First-principles data

InGaO₃ II by DFT (PBEsol) -> unit cell volume (Z = 2) 115.7 Å³